Compound; Symmetry; Method; Hole Fröhlich mass [m0]; Electron effective mass in the Fröhlich model [m0]
Al4B6O15; R3; DFT-r2SCAN; 5.4; 0.62